DFT results

Q: What does r2SCAN+rVV10 give for ordered Mg₀.₅Zn₀.₅SnAs₂ (No. 82)?
A: The atomic volume is 26 Å³ per atom.